trigonal Sr3As2 (P-3m1); r2SCAN + SOC; valence spin splitting: 0.00 meV; valence spin splitting coefficient α: 0.00 eV Å; conduction spin splitting: 0.00 meV; conduction spin splitting coefficient α: 0.00 eV Å
monoclinic C3H4N4O (P21/c); r2SCAN + SOC; valence spin splitting: 0.00 meV; valence spin splitting coefficient α: 0.00 eV Å; conduction spin splitting: 0.00 meV; conduction spin splitting coefficient α: 0.00 eV Å
Fr3NaBr4 (Cmmm); r2SCAN + SOC; valence spin splitting: 0.00 meV; valence spin splitting coefficient α: 0.00 eV Å; conduction spin splitting: 0.00 meV; conduction spin splitting coefficient α: 0.00 eV Å
monoclinic Na2Mg(H2P2O7)2·4H2O (P21/m); r2SCAN + SOC; valence spin splitting: 0.00 meV; valence spin splitting coefficient α: 0.00 eV Å; conduction spin splitting: 0.00 meV; conduction spin splitting coefficient α: 0.00 eV Å
monoclinic Na4KBr5 (C2/m); r2SCAN + SOC; valence spin splitting: 0.00 meV; valence spin splitting coefficient α: 0.00 eV Å; conduction spin splitting: 0.00 meV; conduction spin splitting coefficient α: 0.00 eV Å
Ca(H2PO4)2·H2O (P-1); r2SCAN + SOC; valence spin splitting: 0.00 meV; valence spin splitting coefficient α: 0.00 eV Å; conduction spin splitting: 0.00 meV; conduction spin splitting coefficient α: 0.00 eV Å
triclinic C12H9BrN2O2S (P-1); r2SCAN + SOC; valence spin splitting: 0.00 meV; valence spin splitting coefficient α: 0.00 eV Å; conduction spin splitting: 0.00 meV; conduction spin splitting coefficient α: 0.00 eV Å
triclinic C12H9Cl4NO (P-1); r2SCAN + SOC; valence spin splitting: 0.00 meV; valence spin splitting coefficient α: 0.00 eV Å; conduction spin splitting: 0.00 meV; conduction spin splitting coefficient α: 0.00 eV Å
trigonal Nb2SrBa3O9 (P-3m1); r2SCAN + SOC; valence spin splitting: 0.00 meV; valence spin splitting coefficient α: 0.00 eV Å; conduction split off energy: 0.068 eV; conduction spin splitting: 0.00 meV; conduction spin splitting coefficient α: 0.00 eV Å
IBrCl (P1); r2SCAN + SOC; valence spin splitting: 35 meV; valence spin splitting coefficient α: 0.30 eV Å; conduction spin splitting: 37 meV; conduction spin splitting coefficient α: 0.20 eV Å
monoclinic C3H12BiCl3N6S3 (Cc); r2SCAN + SOC; valence spin splitting: 2 meV; conduction spin splitting: 43 meV
monoclinic Cd2K2Te2Se (C2/m); r2SCAN + SOC; valence spin splitting: 0.00 meV; valence spin splitting coefficient α: 0.00 eV Å; conduction spin splitting: 0.00 meV; conduction spin splitting coefficient α: 0.00 eV Å
TlMgSbCl6 (P312); r2SCAN + SOC; valence spin splitting: 0.00 meV; valence spin splitting coefficient α: 0.06 eV Å; conduction spin splitting: 260 meV
monoclinic C10H10Ag3N3O12S2 (Pc); r2SCAN + SOC; valence spin splitting: 2 meV; conduction spin splitting: 0.00 meV
rhombohedral BiYO3 (R3c); r2SCAN + SOC; valence spin splitting: 0.00 meV; conduction spin splitting: 310 meV; conduction spin splitting coefficient α: 1.2 eV Å
monoclinic C6H8KNO4 (C2/c); r2SCAN + SOC; valence spin splitting: 0.00 meV; valence spin splitting coefficient α: 0.00 eV Å; conduction spin splitting: 0.00 meV; conduction spin splitting coefficient α: 0.00 eV Å